Computed values

At the r2SCAN+U level, NiP$_{4}$O$_{11}$ (P2$_{1}$/c, monoclinic) shows an elastic shear modulus of 32.4 GPa, a modulus of elasticity in tension of 74.5 GPa, a Poisson's coefficient ν of 0.15, a density of 2.86 g/cm^3, a K of 32.5 GPa and an elastic anisotropy index Aᵁ of 0.70.

According to r2SCAN shifted to the HSE06 gap, RbNdBeF6 (P21/m) (remark: 4f levels left out) has a direct absorption edge (α = 1 μm⁻¹) of 9.78 eV, a calculated onset energy in excess of the band gap E$_{g}$ of 0.18 eV, a direct absorption edge (α = 10 μm⁻¹) of 10.28 eV, an α at 589 nm (direct transitions only) of 0.00 per μm and an ideal solar conversion efficiency of a 0.5 micron thick PV cell without phonon-assisted absorption of 0.0 %.